## AlCr2 [P-3m1, #164]
DFT (r2SCAN) results
quadrupole coupling size (Al): 4.87 MHz
highest NQR line (Al): 1.46 MHz

## InNi6Ta [P4/mmm, #123]
DFT (r2SCAN) results
quadrupole coupling size (In): 23.7 MHz
highest NQR line (In): 3.96 MHz

## VGa2ZnO6 [C2/c, #15]
r²SCAN+U results
quadrupole coupling size (Ga): 19.3 MHz
highest NQR line (Ga): 10.4 MHz
field gradient Vzz (V): 2.28 ×10²¹ V/m²
field gradient's asymmetry (V): 0.97
quadrupole coupling size (V): 2.87 MHz
highest NQR line (V): 0.553 MHz

## Ga7CuSr2 [P-4m2, #115]
DFT (r2SCAN) results
quadrupole coupling size (Cu): 11.4 MHz
highest NQR line (Cu): 5.69 MHz